{"compound": "CuClI", "space_group": "P1̄", "system": "-0.75% [100] uniaxial strain", "method": "r2SCAN+D3(BJ)", "DOS within ~0.2 eV of EF [states/eV per atom]": 0.555, "strain-induced change in total energy [meV per atom]": 0.179, "σ (uniaxial, tension positive) [GPa]": -0.183}
{"compound": "Y₂PaFe₂", "space_group": "C2/c", "method": "r2SCAN", "density [g/cm³]": 7.97, "E_coh per atom [eV per atom]": 4.74, "Fermi-level density of states [per eV per atom]": 0.778}
{"compound": "InAlSeS₂", "space_group": "Cmc2₁", "method": "r2SCAN+rVV10", "heat of formation [eV per atom]": -0.95}
{"compound": "Pd₂US₄", "space_group": "I4₁/a", "system": "(101) surface, outermost layer S, subsurface S and US and, on the other side, outermost layer S, subsurface 3 Pd", "method": "r2SCAN", "averaged surface energy E_surf [J/m²]": 0.91, "depth of empty surface states below the conduction band minimum [eV]": 0.33, "half the trace of the mean surface stress tensor (tensile positive) [N/m]": 1.2}